First-principles data

According to r2SCAN+D3(BJ), Au2Li2S4Ti [No. 121] has a unit-cell volume (Z = 2) of 356.7 Å³ and a volume per atom of 19.81 Å³.
At the PBE+D3(BJ) level, Ga7InS4Se4 [No. 8] shows a unit-cell volume of 756.0 Å³ and a number of atoms in the cell of 32.
According to DFT-PBEsol, AlCu [No. 221] has a unit-cell volume (2 atoms) of 25.88 Å³ and a volume per atom of 12.94 Å³.
At the DFT-r2SCAN level, Ac3Mg3Ni2Ag [P-62m] shows a unit-cell volume (Z = 1) of 228.8 Å³.
At the PET-OMat-S (machine-learned potential) level, AgAuK2S2 [No. 59] shows a unit-cell volume (Z = 2) of 311.7 Å³.
According to r2SCAN+rVV10, DyRbS2 [No. 166] has a unit-cell volume (hexagonal axes, 12 atoms) of 322.0 Å³ and a volume per atom of 26.83 Å³.
At the DFT-r2SCAN level, Be3P4SeSn2 [No. 1] shows a unit-cell volume of 194.3 Å³ and a number of atoms in the cell of 10.
According to MS0, Sr3SeTe2 [P-3m1] has a unit-cell volume (Z = 1) of 214.8 Å³.
At the PET-OMat-S (machine-learned potential) level, KRbH2 [P4/mmm] shows a unit-cell volume of 87.49 Å³, a number of formula units Z of 1 and a volume per atom of 21.87 Å³.
At the rev-vdW-DF2 level, galena (PbS) shows a unit-cell volume (Z = 4) of 221.9 Å³.
According to DFT-PBE, C2SiW [No. 186] has a unit-cell volume (Z = 2) of 94.32 Å³.
At the DFT-r2SCAN level, Ba3Br3P [No. 47] shows a unit-cell volume of 287.3 Å³ and a number of atoms in the cell of 7.